Q: What does r2SCAN give for Hf6Pt7Al16 in Fm-3m?
A: The constant-volume heat capacity at 50 K is 174 J/(mol K), the constant-volume heat capacity at 100 K is 377 J/(mol K), the constant-volume heat capacity at 200 K is 580 J/(mol K), the constant-volume heat capacity at 298 K is 650 J/(mol K), the constant-volume heat capacity at 600 K is 705 J/(mol K) and the constant-volume heat capacity at 1000 K is 716 J/(mol K).

Q: What does PBEsol+DMFT give for VRuCoAg in Pmmm?
A: The electronic heat capacity coefficient is 38.220 mJ/(mol K²).

Task: estimate the r2SCAN result for Co3Sn2 with 3 of 8 Sn atoms replaced by Zn (remark: it fails the test of stability).
Answer: relative volume change upon formation from the pure elements -6.11 %, formation energy (E_form) 0.0748 eV/atom and formation energy relative to competing phases 0.0933 eV/atom

Task: estimate the r2SCAN result for SrPtO3 in Cmcm.
Answer: phonon entropy at 50 K 6.0 J/(mol K), phonon entropy at 100 K 24.5 J/(mol K), phonon entropy at 200 K 64.0 J/(mol K), phonon entropy at 298 K 99.0 J/(mol K), phonon entropy at 600 K 174.5 J/(mol K) and phonon entropy at 1000 K 235.5 J/(mol K)